DFT results

When ZrWSi (space group Fmmm) is calculated with PET-OMat-S (machine-learned potential), the lowest zone-center optical phonon frequency (negative if imaginary) is 103.2 cm⁻¹. We ran DFT-r2SCAN on Y3CSb (space group P4/mbm) and found that its ħω_p (intraband, unscreened) is 3.35 eV, its minimum unscreened ħω_p over polarizations is 3.15 eV, its lowest volume plasmon energy E_p is 14.79 eV, its solar energy absorption of an opaque layer is 54 %, its daylight transmittance of a 10 nm film is 47 % and its bandwidth of hyperbolic dispersion is 0.00 eV. When NaGaO2 (space group Pna21) (at a temperature of 600 K) is calculated with DFT-r2SCAN, the cutoff frequency for 50% of the phonon heat transport in 100 nm grains is 76 cm⁻¹ and the cutoff frequency for 90% of the phonon heat transport in 100 nm grains is 197 cm⁻¹. When Nb2Co2Au (space group P4/mbm) is calculated with DFT-r2SCAN, the partial DOS of Nb 4d states at E_F per eV and Nb atom is 0.73, the partial DOS of Co 3d states at E_F per eV and Co atom is 0.47 and the partial DOS of Au 5d states at E_F per eV and Au atom is 0.18. We ran DFT-r2SCAN on Y2NiMg (space group P4/mmm) (lattice parameters set to Y2NiZn values) and found that its out-of-plane (c-axis) ρλ product is 21.34 10⁻¹⁶ Ω m². When ZrCrIr6 (space group P4/mmm) is calculated with MACE-MPA-0 (machine-learned potential), the cell volume per atom is 15 Å3/atom. We ran r2SCAN+rVV10 on P63/mmc WSe2(0001) on P21/m PbTi3O7(001) and found that its separation work is 0.315 J/m², its shortest interfacial contact distance is 2.94 Å and its interface dipole is -0.122 eV. When SNF3 (space group Pnma) (at 6 GPa) is calculated with DFT (LDA), the cell volume per atom is 11 Å3/atom. We ran PET-OMAD-S (machine-learned potential) on Nb6V (space group R-3) and found that its lowest zone-center optical phonon frequency (negative if imaginary) is 97.21 cm⁻¹. We ran GAM on the (10-10) surface of CsInBr3 (space group R-3) (9.4 Å film) and found that its surface electron affinity (EA) is 4.0 eV. When amorphous 71SnO2–18.3Ga2O3–10.7WO3 (mol%) is calculated with r2SCAN+rVV10 (remark: a learned potential made the glass), the κ_min (Cahill-Pohl, 300 K) is 0.97 W m⁻¹ K⁻¹, the Cahill-Pohl lower limit to the thermal conductivity at high T is 1.1 W m⁻¹ K⁻¹, the v_L is 5.20 km/s and the v_T is 2.71 km/s. We ran r2SCAN+U+rVV10 shifted to the HSE06 gap on AgWCl6 (space group P-1) and found that its calculated onset energy in excess of the band gap E_g is 0.36 eV, its photon energy at which the direct absorption coefficient reaches 10 μm⁻¹ is 1.86 eV, its coefficient of direct absorption for 589 nm light is 13 per μm and its photovoltaic efficiency limit of a 0.5 μm film from direct optical transitions is 18.2 %.